Simulation summary

| Crystal | Functional | Remark | Result |
|---|---|---|---|
| trigonal Ge₂Sb₂Te₅(0001) on top of cubic PbSe(111) | r2SCAN+rVV10 | - | interfacial work of separation 0.359 J/m2; shortest nearest-neighbor distance across the interface 3.44 Å; interface dipole 0.289 eV |
| orthorhombic FeSe₂(001) on top of rhombohedral Sb₂Te₃(0001) | r2SCAN+rVV10 | - | interfacial work of separation 0.49 J/m2; shortest nearest-neighbor distance across the interface 2.63 Å; interface dipole 0.37 eV |
| Im-3m Mo(110) on Pm-3m ZrIr3(110) | r2SCAN+rVV10 | - | interfacial work of separation 5.71 J/m2; shortest nearest-neighbor distance across the interface 2.50 Å; contact potential Vc -0.17 eV |
| tetragonal In(110) on top of tetragonal AuI(001) | r2SCAN+rVV10 | this method failed a lab check: work of separation | interfacial work of separation 0.28 J/m2 |
| hexagonal InGaO₃(101̄2) on top of cubic MgSe₂(100) | r2SCAN+rVV10 | - | interfacial work of separation 1.11 J/m2; shortest nearest-neighbor distance across the interface 1.92 Å; interface dipole 0.524 eV |
| P6/mmm SrAg5(10-10) on P-31m BaSb2O6(11-20) | r2SCAN+rVV10 | this method failed a lab check: work of separation | interfacial work of separation 2.13 J/m2 |
| cubic Ge(110) on top of orthorhombic SrSnO₃(001), lattice match 2 | r2SCAN+rVV10 | - | interfacial work of separation 1.72 J/m2; shortest nearest-neighbor distance across the interface 1.79 Å; interface dipole 0.221 eV |
| rhombohedral RbErS₂(101̄4) on top of rhombohedral BaTiO₃(112̄0) | r2SCAN+rVV10 | - | interfacial work of separation 0.97 J/m2; shortest nearest-neighbor distance across the interface 2.17 Å; interface dipole 0.04 eV |
| cubic BaF₂(110) on top of rhombohedral CuGaO₂(011̄2) | r2SCAN+rVV10 | - | interfacial work of separation 0.815 J/m2; shortest nearest-neighbor distance across the interface 1.93 Å; interface dipole -1.11 eV |
| cubic ScPd₃(100) on top of cubic Cr(100) | r2SCAN+rVV10 | - | interfacial work of separation 3.21 J/m2; shortest nearest-neighbor distance across the interface 2.51 Å; contact potential Vc 0.92 eV |
| Ga(010) on S-ended Ti2SC(0001) (211 MAX structure) | r2SCAN+rVV10 | - | interfacial work of separation 1.53 J/m2; W_adh (upper limit 2 × metal surface energy) 1.53 J/m2; equilibrium contact angle 81 deg; interface spacing 2.16 Å |
| F-43m CdTe(110) on F-43m InSb(110) | r2SCAN+rVV10 | - | interfacial work of separation 0.893 J/m2; shortest nearest-neighbor distance across the interface 2.78 Å; interface dipole 0.111 eV |
| Fm-3m TiC(100) on R-3c In5Cl9(01-12) | r2SCAN+rVV10 | this method failed a lab check: work of separation | interfacial work of separation 0.33 J/m2 |
| I4/mmm In(110) on Fm-3m LaSe(100) | r2SCAN+rVV10 | - | interfacial work of separation 1.21 J/m2; shortest nearest-neighbor distance across the interface 3.39 Å; contact potential Vc 1.80 eV |
| orthorhombic BiTi₈O₇(010) on top of cubic TiN(100) | r2SCAN+rVV10 | - | interfacial work of separation 1.70 J/m2; shortest nearest-neighbor distance across the interface 2.13 Å; contact potential Vc 0.25 eV |
| tetragonal MgF₂(100) on top of cubic BN(110) | r2SCAN+rVV10 | - | interfacial work of separation 0.711 J/m2; shortest nearest-neighbor distance across the interface 1.51 Å; interface dipole -2.09 eV |
| trigonal GeO₂(101̄0) on top of tetragonal CuBS₂(103) | r2SCAN+rVV10 | - | interfacial work of separation 1.09 J/m2; shortest nearest-neighbor distance across the interface 1.33 Å; interface dipole 1.23 eV |
| cubic KBr(100) on top of cubic Ca₃PN(100) | r2SCAN+rVV10 | - | interfacial work of separation 0.466 J/m2; shortest nearest-neighbor distance across the interface 2.73 Å; interface dipole -0.920 eV |
| Cr(110)/LiF(001) | r2SCAN+rVV10 | this method failed a lab check: a work of adhesion's change between two substrates | interfacial work of separation 0.340 J/m2; W_adh (upper limit 2 × metal surface energy) 0.344 J/m2; equilibrium contact angle 153 deg |
| trigonal CaZn₂P₂(0001) on top of hexagonal CdS(101̄0) | r2SCAN+rVV10 | - | interfacial work of separation 0.950 J/m2; shortest nearest-neighbor distance across the interface 2.33 Å; interface dipole -0.814 eV |
| TaN(101̄0) [P6̄m2] on top of cubic Nb₃Pt(110) | r2SCAN+rVV10 | - | interfacial work of separation 3.98 J/m2; shortest nearest-neighbor distance across the interface 2.01 Å; contact potential Vc 1.32 eV |
| I-42d CuPN2(101) on R-3m RbTbSe2(10-14) | r2SCAN+rVV10 | - | interfacial work of separation 1.39 J/m2; shortest nearest-neighbor distance across the interface 2.27 Å; interface dipole 1.00 eV |
| Fm-3m RbCl(110) on R3m BaTiO3(11-20) | r2SCAN+rVV10 | - | interfacial work of separation 0.555 J/m2; shortest nearest-neighbor distance across the interface 2.73 Å; interface dipole -1.04 eV |
| rhombohedral PdCoO₂(011̄2) on top of cubic Gd₂O₃(110) | r2SCAN+rVV10 | this method failed a lab check: work of separation | interfacial work of separation 1.23 J/m2 |
| cubic NdN(100) on top of cubic Xe(111) | r2SCAN+rVV10 | - | interfacial work of separation 0.222 J/m2; shortest nearest-neighbor distance across the interface 3.65 Å; interface dipole 0.533 eV |
| CuZn(110)/V-terminated V₂AlC(0001) | r2SCAN+rVV10 | - | interfacial work of separation 4.10 J/m2; W_adh (upper limit 2 × metal surface energy) 3.23 J/m2; equilibrium contact angle 0 deg; interface spacing 2.18 Å |
| cubic Mo(110) on top of orthorhombic Sr₂GeSe₄(100) | r2SCAN+rVV10 | this method failed a lab check: work of separation | interfacial work of separation 1.80 J/m2 |
| tetragonal InGaP₂(100) [zincblende (110)] on top of tetragonal CdSiAs₂(110) | r2SCAN+rVV10 | - | interfacial work of separation 1.69 J/m2; distance between the closest film and substrate atoms 2.28 Å; interface dipole 0.26 eV |
| cubic Fe(100) on top of monoclinic Ba₂ZnO₃(001) | r2SCAN+rVV10 | this method failed a lab check: work of separation | interfacial work of separation 1.19 J/m2 |
| Pm-3m ThRh3(110) on Pbca PdS2(001) | r2SCAN+rVV10 | this method failed a lab check: work of separation | interfacial work of separation 2.05 J/m2 |
| cubic PdSb₂(100) on top of cubic VN(100) | r2SCAN+rVV10 | - | interfacial work of separation 1.01 J/m2; shortest nearest-neighbor distance across the interface 2.76 Å; contact potential Vc 0.92 eV |
| tetragonal Mo₂B(001) on top of cubic Pd₃Sn(100) | r2SCAN+rVV10 | - | interfacial work of separation 4.85 J/m2; shortest nearest-neighbor distance across the interface 2.63 Å; contact potential Vc -0.18 eV |